crystal; space group; method; remark; result
Cu2ZnTiS2Se2; C2, #5; r²SCAN; -; "volume of the conventional unit cell 325.1 Å³; number of atoms in the cell 16; volume per atom 20.32 Å³"
Cd2Hg4SeS5; P1, #1; Stillinger-Weber (force field); -; "volume of the conventional unit cell 305.9 Å³; number of formula units Z 1"
CsTbCdSe3; Cmcm; r²SCAN+rVV10; -; volume of the conventional unit cell (24 atoms) 746.4 Å³
Ba-Ru compound Ba2Ru; P6_3mc, #186; r²SCAN; -; volume of the conventional unit cell (Z = 2) 220.8 Å³
In2PSb; R3m; PBE; -; "volume of the conventional unit cell (hexagonal axes) 379.0 Å³; number of formula units Z 3"
ordered PbSe0.8Te0.2; C2/m, #12; PET-OMAD-S (machine-learned potential); -; "volume of the conventional unit cell 587.9 Å³; number of atoms in the cell 20"
CsSnIBr2; P4/mbm, #127; r²SCAN+rVV10; -; "volume of the conventional unit cell 400.5 Å³; number of formula units Z 2; volume per atom 40.05 Å³"
Ti-Ni-Al compound Ti5Ni6Al; Immm, #71; r²SCAN+rVV10; -; "volume of the conventional unit cell 311.6 Å³; number of atoms in the cell 24; volume per atom 12.98 Å³"
NbSiC2; P6_3mc, #186; PBEsol; -; "volume of the conventional unit cell 97.41 Å³; number of atoms in the cell 8; volume per atom 12.18 Å³"
Ti4Fe; I4/m; PBEsol; -; volume of the conventional unit cell (10 atoms) 148.4 Å³
Ba-Sr-Hg compound BaSrHg4; P6/mmm, #191; r²SCAN; -; "volume of the conventional unit cell 183.5 Å³; number of formula units Z 1"
titanium manganese nickel antimonide (TiMnNiSb); P4/nmm, #129; r²SCAN+rVV10; -; "volume of the conventional unit cell 119.0 Å³; number of formula units Z 2; volume per atom 14.88 Å³"
Li4Nb3Mn3Te2O16; Cm, #8; PBE; not the ground state; "volume of the conventional unit cell 705.2 Å³; number of formula units Z 2"
CdTiO2S; P4/mmm, #123; MACE-MPA-0 (machine-learned potential); -; "volume of the conventional unit cell 74.28 Å³; number of formula units Z 1"
HfTiGeSi3; C2, #5; PET-OMat-S (machine-learned potential); -; volume of the conventional unit cell (12 atoms) 188.6 Å³
Rh-Au compound Rh3Au; Cmmm, #65; LDA; -; "volume of the conventional unit cell 113.2 Å³; number of atoms in the cell 8; volume per atom 14.16 Å³"
NaSrTbCl6; P-31c; r²SCAN+rVV10; -; volume of the conventional unit cell (Z = 2) 511.2 Å³
cesium rubidium oxide (CsRb5O6); Imm2, #44; PBEsol; -; volume of the conventional unit cell (Z = 2) 536.1 Å³
AlB2-type WB2; P6/mmm; HSE06; -; volume of the conventional unit cell (3 atoms) 26.02 Å³
Y-Pd-In compound YPdIn2; Cmcm, #63; r²SCAN; -; "volume of the conventional unit cell 352.2 Å³; number of atoms in the cell 16; volume per atom 22.01 Å³"
rubidium cesium thorium oxide (Rb2Cs2ThO4); C2/m, #12; SevenNet-l3i5 (machine-learned potential); -; "volume of the conventional unit cell 482.1 Å³; number of atoms in the cell 18"
potassium iodide (KI3); C2/m, #12; rev-vdW-DF2; -; "volume of the conventional unit cell (8 atoms) 347.0 Å³; volume per atom 43.38 Å³"
SnGe; F-43m; PET-OMat-S (machine-learned potential); -; "volume of the conventional unit cell 240.0 Å³; number of atoms in the cell 8"
lithium mercury indium selenide (Li3Hg2In3Se8); P-4, #81; vdW-DF2; -; "volume of the conventional unit cell 474.0 Å³; number of formula units Z 1"